Task: estimate the r²SCAN+rVV10 result for P-3m1 Sb2Te(0001) on P42/mnm TiO2(100).
Answer: shortest distance across 2.95 Å and interface dipole -1.30 eV

Task: estimate the r²SCAN+rVV10 result for CdSnP2(100) (I-42d)/AlGaAs2(001) (P-4m2) [zincblende (100)], coincidence cell 4.
Answer: shortest distance across 2.31 Å

Q: What does r²SCAN+rVV10 give for C(0001) (P6_3/mmc)/MgO(100) (Fm-3m)?
A: The shortest distance across is 3.29 Å and the interface dipole is -0.341 eV.

Q: What does r²SCAN+rVV10 give for TiAlN2(001) (P4/mmm) [rock salt (100)]/Ag2SiS3(001) (P2_1/c)?
A: The shortest distance across is 2.61 Å and the interface dipole is -2.29 eV.

Task: estimate the r²SCAN+rVV10 result for P63/mmc Zr2InN(0001) on F-43m InP(110).
Answer: shortest distance across 2.58 Å and interface dipole 0.297 eV

Task: estimate the r²SCAN+rVV10 result for CoPt(101) (P4/mmm)/KNdTe2(0001) (R-3m).
Answer: shortest distance across 3.34 Å and interface dipole 2.74 eV

Task: estimate the r²SCAN+rVV10 result for ZrGe2(001) (Cmcm)/B4C(010) (Cm).
Answer: shortest distance across 1.97 Å and interface dipole 0.0155 eV

Task: estimate the r²SCAN+rVV10 result for TiSi(001) (Pnma)/In2Si2O7(110) (C2/m).
Answer: shortest distance across 1.76 Å and interface dipole -0.48 eV

Q: What does r²SCAN+rVV10 give for Hf3Ge2(100) (P4/mbm)/Ca4As2O(001) (I4/mmm)?
A: The shortest distance across is 2.67 Å and the interface dipole is 1.10 eV.

Task: estimate the r²SCAN+rVV10 result for CoAl(110) (Pm-3m)/ZnS(110) (F-43m).
Answer: shortest distance across 2.29 Å and interface dipole 1.16 eV

Task: estimate the r²SCAN+rVV10 result for Pnnm NiSb2(010) on Cmcm BaCu4S3(010).
Answer: shortest distance across 3.29 Å and interface dipole 1.92 eV

Task: estimate the r²SCAN+rVV10 result for TiSi2(010) (Cmcm)/Zr3GeO8(001) (I-42m).
Answer: shortest distance across 1.95 Å and interface dipole -0.06 eV

Task: estimate the r²SCAN+rVV10 result for Sr4As2O(001) (I4/mmm)/Cu3VSe4(100) (P-43m).
Answer: shortest distance across 2.28 Å

Task: estimate the r²SCAN+rVV10 result for PdHg(110) (P4/mmm)/Lu2O3(110) (Ia-3).
Answer: shortest distance across 2.27 Å and interface dipole 1.09 eV

Task: estimate the r²SCAN+rVV10 result for Pt3Ge2(100) (Pnma)/SrSiO3(11-1) (C2/c).
Answer: shortest distance across 1.90 Å and interface dipole 1.28 eV

Task: estimate the r²SCAN+rVV10 result for SiC2N4(110) (Pn-3m)/Bi2O2Se(101) (I4/mmm).
Answer: shortest distance across 2.55 Å

Q: What does r²SCAN+rVV10 give for C(0001) (P6_3/mmc)/CsGeI3(11-20) (R3m)?
A: The shortest distance across is 3.67 Å and the interface dipole is -0.0711 eV.

Task: estimate the r²SCAN+rVV10 result for R-3 CaMgC2O6(10-11) on P3221 SiO2(10-10).
Answer: shortest distance across 1.65 Å

Q: What does r²SCAN+rVV10 give for Fm-3m LaH2(111) on P-1 In4Sn3O12(001)?
A: The shortest distance across is 1.91 Å and the interface dipole is -2.10 eV.

Task: estimate the r²SCAN+rVV10 result for CoPt(101) (P4/mmm)/SrCaSn(100) (Pnma).
Answer: shortest distance across 2.67 Å and interface dipole 3.20 eV

Q: What does r²SCAN+rVV10 give for SiO2(01-11) (P3_221)/K2PtS2(001) (Immm)?
A: The shortest distance across is 2.15 Å.

Q: What does r²SCAN+rVV10 give for Fm-3m Au(111) on P63mc ZnO(11-20)?
A: The shortest distance across is 2.39 Å and the interface dipole is 0.11 eV.

Q: What does r²SCAN+rVV10 give for Fm-3m Ag(111) on C2/m AlNbO4(110)?
A: The shortest distance across is 2.41 Å and the interface dipole is 0.0329 eV.

Q: What does r²SCAN+rVV10 give for TaN(10-11) (P-62m)/SrWO4(001) (I4_1/a)?
A: The shortest distance across is 2.04 Å and the interface dipole is 1.05 eV.